Compound & Symmetry & Method & Remark & Result \\
\hline
Ni$_4$GaGe$_3$ & #26 & r2SCAN+rVV10 & - & net moment 0.00 μB/formula unit \\
Ge$_2$TeSe & #6 & HSEsol & - & total magnetic moment 0.00 μB/formula unit \\
Sr$_2$Ca$_2$Ni$_3$F$_{14}$ & #189 & PBE+U & another spin order may be lower & magnetic moment per formula unit 2.00 μB \\
Ga$_2$TaO$_5$ & #29 & r2SCAN meta-GGA & - & total magnetic moment 0.00 μB per formula unit \\
ReNiBi & #216 & rSCAN & another spin order may be lower & net magnetic moment 3.59 μB/formula unit \\
rhombohedral strontium uranate & - & r2SCAN+rVV10 & - & total spin moment 0.00 μB per formula unit \\
Lu$_{15}$Bi$_{16}$TaO$_{48}$ & #146 & r2SCAN meta-GGA & - & magnetic moment 0.00 μB/formula unit \\
Mg$_5$SeS$_4$ & #166 & r2SCAN meta-GGA & - & net moment 0.00 μB/formula unit \\